r2SCAN meta-GGA run on BaY2Si3O10 (P21/m) (remark: without LO-TO splitting) finished: top zone-centre optical mode = 1064 cm-1
r2SCAN+U+rVV10 run on CrBr2 (C2/m) (remark: without LO-TO splitting) finished: top zone-centre optical mode = 277 cm-1
r2SCAN meta-GGA run on TiTaGaC (P-3m1) (remark: without LO-TO splitting) finished: top zone-centre optical mode = 682 cm-1
CHGNet 0.3.0 (machine-learned potential) run on Ni2Ga2Sn (P-3m1), -4.5% biaxial strain in the (0001) plane, other dimensions held (remark: without LO-TO splitting) finished: top zone-centre optical mode = 238 cm-1
rVV10 run on Ba2IrNi (R3m) (remark: without LO-TO splitting) finished: top zone-centre optical mode = 209 cm-1
HISS run on La6Al2O (Fm-3m), -0.75% uniaxial strain along [110] (remark: without LO-TO splitting) finished: top zone-centre optical mode = 312 cm-1
DFT (PBEsol) run on Zn3S2Se (R3m) (remark: without LO-TO splitting) finished: top zone-centre optical mode = 332 cm-1
DFT (PBEsol) run on W2FeB2 (Immm) (remark: without LO-TO splitting) finished: top zone-centre optical mode = 664 cm-1
DFT (PBEsol) run on IrPdCuGa (F-43m), at 2.5 GPa (remark: without LO-TO splitting) finished: top zone-centre optical mode = 222 cm-1
r2SCAN+rVV10 run on As2Se3 (Pnma) (remark: without LO-TO splitting) finished: top zone-centre optical mode = 280 cm-1
HSEsol run on NaSmS2 (R-3m) (remark: without LO-TO splitting) finished: top zone-centre optical mode = 272 cm-1
SevenNet-l3i5 (machine-learned potential) run on WPt2Cu (P4/mmm) (remark: doubtful: it relaxed to a cell whose proportions differ from the given one's by over 8%; without LO-TO splitting) finished: top zone-centre optical mode = 216 cm-1
PET-OMat-S (machine-learned potential) run on TiCu2Pt (P4/mmm) (remark: without LO-TO splitting) finished: top zone-centre optical mode = 216 cm-1
PET-OMAD-S (machine-learned potential) run on Sc2Pd4ZnIn (R-3m) (remark: without LO-TO splitting) finished: top zone-centre optical mode = 225 cm-1
HSE06 hybrid DFT run on CrB-type YSi, under uniaxial strain of -1.5% in the [010] direction (remark: without LO-TO splitting) finished: top zone-centre optical mode = 353 cm-1
r2SCAN+rVV10 run on Cu2CdGeTe3Se (Cm) (remark: without LO-TO splitting) finished: top zone-centre optical mode = 240 cm-1